- Ti8PdSn2 (C2/m): DFT (r2SCAN) elastic stiffness constant C11 190 GPa, elastic stiffness constant C12 85.2 GPa, elastic stiffness constant C13 66.4 GPa, elastic stiffness constant C22 206 GPa, elastic stiffness constant C23 94.8 GPa, elastic stiffness constant C33 168 GPa
- MgPdPtZr (F-43m): SevenNet-0 (machine-learned potential) lowest zone-center optical phonon frequency (negative if imaginary) 54.90 cm^-1
- Ga3In2 (Fdd2): DFT (r2SCAN) abs. cross section per particle volume (small sphere in water, 400–700 nm) 4.6 μm²/μm³, abs. cross section per particle volume (small sphere in water, 700–1350 nm) 1.3 μm²/μm³
- F6SiSr (Fm-3m): PBEsol+D3 volume per atom 17.2 Å3/atom